Crystal & Theory & Log10 of the holes per cm³ & Acceptor level [eV] & Log10 of the compensating charge per cm³ & Log10 of the solubility per cm³ & Supersaturation [eV] \\
\hline
SnSe (dopant: Ag, doping density: 10^20.3/cm³, growth: 600 °C at anion share 1) & r2SCAN & 20.39 & 0.000865 & 16.54 & 19.98 & 0.0866 \\